DFT results

Crystal  Space group  System  Method  Remark  Result
Mg-Ru-Sn compound MgRuSn  P4/nmm, tetragonal  -  r²SCAN  -  electrons per atom (filled shells, Ru 4d) 7.8; band centre from the Fermi level (filled shells, Ru 4d) -1.74 eV; electrons per atom (filled shells, Sn 5s) 1.5; band centre from the Fermi level (filled shells, Sn 5s) -7.39 eV; electrons per atom (filled shells, Sn 5p) 3.1; band centre from the Fermi level (filled shells, Sn 5p) -2.68 eV
glassy SiZrCaON (28.1 at.% Si, 7.7 at.% Zr, 2.7 at.% Ca, 35.6 at.% O and 25.8 at.% N)  -  -  r2SCAN+rVV10  a learned potential made the glass  density 3.307 g/cm³; Young's modulus 123.801 GPa; mean coordination of the cations 4.476; mean bond length 1.871 Å; formation energy -2.247 eV/atom
Ta3CSe3  R-3, rhombohedral  freestanding sheet, 1-layer-thick film  vdW-DF3-opt2  -  cleavage energy 0.38 J/m2
Y3Fe4Al2  P-1  -  r²SCAN  -  volume 17.9 Å³/atom
rubidium cadmium hafnium fluoride RbCdHfF7  Cmcm, orthorhombic  -  r2SCAN+SOC  -  valence spin splitting 0.00 meV; valence spin splitting coefficient α 0.00 eV Å; conduction spin splitting 0.00 meV; conduction spin splitting coefficient α 0.00 eV Å
film of AgInSe2 (110) on LaYO3 (001), fit 2  -  -  r2SCAN+rVV10 with HSE06 band edges  -  valence offset (film less substrate) 1.21 eV; conduction offset (film less substrate) -4.27 eV
Ba6AsP3  R3  -  r2SCAN+rVV10  -  isochoric specific heat at 298 K 0.244 J/(g K)
Tb3Co4Sn13  Pm-3n  119Sn Mössbauer spectrum  r²SCAN  -  mean isomer shift against CaSnO3 or SnO2 2.14 mm/s
Au(AsF6)F  Imma  -  r²SCAN  -  largest spin moment within a sphere 0.47 μB; mean spin splitting in the top 1 eV of filled states 0.009 eV; mean spin splitting in the bottom 1 eV of empty states 0.025 eV
W5Zn4CuBa10O30  C2/m, monoclinic  -  r²SCAN  -  electron mass (along b) 2.7 m_e
La3Zn2In3  Immm  -  r²SCAN  -  volume 26.3 Å³/atom
ordered Ga0.5Al0.5As  Pmm2, orthorhombic  -  PET-OMAD-S (machine-learned potential)  -  elastic Debye temperature 333.8 K
Na2Co(H2P2O7)2·4H2O  P21/m, monoclinic  -  r2SCAN+U+rVV10  -  density 2.36 g/cm³
amorphous Zr2Al2O7  -  Mn on Zr's site, mean over sites  HSE06  this method failed its lab check; a learned potential made the glass  transition level above valence band (0/-1) 1.45 eV; transition level below conduction band (0/-1) 3.82 eV; transition level above valence band (-1/-2) 2.92 eV; transition level below conduction band (-1/-2) 2.35 eV
Ag-Zn-Al compound AgZnAl2  C2/m, monoclinic  -  r²SCAN  -  reflectance (450 nm) 76 %; reflectance (550 nm) 74 %; reflectance (633 nm) 79 %; reflectance (650 nm) 80 %
SrGd2PtO5  P4/mbm  -  r²SCAN  -  energy of formation -2.87 eV/atom